Within r²SCAN, Os3Zn2B2 (P63/mmc, No. 194) is found to have a formation enthalpy of -0.09 eV atom⁻¹.
BaTiNiAs2 (I-4m2) was studied in optB86b-vdW, where its formation enthalpy equals -0.94 eV atom⁻¹.
Cs2CdSnTeSe3 (P21, No. 4) was studied in r2SCAN+D3(BJ)-ATM (remark: doubtful: it includes the strain energy of another functional's geometry), where its formation enthalpy equals -0.96 eV atom⁻¹.
Within SevenNet-l3i5 (machine-learned potential), GdNbSe4 (C2/c) is found to have a formation enthalpy of -1.11 eV atom⁻¹.
YSc5Pd6 (P4/mmm) was studied in r²SCAN, where its formation enthalpy equals -0.90 eV atom⁻¹.
Within HSE, BaCaPd2O6 (Amm2, No. 38) is found to have a formation enthalpy of -1.34 eV atom⁻¹.
Within r²SCAN, RuNi3Rh3Al (R3m, No. 160) is found to have a formation enthalpy of -0.08 eV atom⁻¹.
Within vdW-DF-cx, LaAu (Pnma, No. 62) is found to have a formation enthalpy of -0.81 eV atom⁻¹.